Formula & Symmetry & System & Functional & Remark & Result \\
\hline
SiC(110) (F4̄3m)/ZrS₃(001) heterostructure, fit 2 & - & - & r²SCAN+rVV10 with HSE06 band edges & - & valence offset (film less substrate) 0.219 eV; conduction offset (film less substrate) 0.476 eV \\
orthorhombic Mn₅Ge₂ & Ibam & - & DFT (r2SCAN) & - & resistivity times mean free path along worst axis 31.6 ×10⁻¹⁶ Ω m²; spin polarisation of current -42 % \\
monoclinic CeBaCl₆ & C2/m & - & r²SCAN+rVV10 & - & energy above hull 61 meV/atom; cohesive energy 4.32 eV/atom; density 3.35 g/cm³ \\
perovskite RhSrO₃ & Pnma & - & DFT (r2SCAN) & - & site moments (Rh) 0.50 μB \\
monoclinic InBiF₄ & C2/c & same cell size and shape as LuInF₄ & PET-MAD-S 1.6 (machine-learned potential) & - & lowest optical phonon at the zone centre (negative if imaginary) -73.98 cm⁻¹ \\
triclinic Zn₅AlSeTe₅ & P1 & two dopants in close proximity & OFR2 & doubtful: it includes the strain energy of another functional's geometry & interaction energy of the pair (negative for attraction) -1.029 eV \\
Rh/InAlAs₂(001) & - & - & r²SCAN with HSE06 band edges & this method failed a lab check: a barrier's change between two contacts on one III–V crystal; this method failed a lab check: a barrier's change between two nitrides or other such compounds on Si or Ge & electron barrier 0.818 eV; hole barrier 0.542 eV \\
monoclinic Sr₆N₂OF₃ (010) & C2/m & 5.6 Å thin film & SevenNet-0 (machine-learned potential) & - & surface energy 0.82 J/m² \\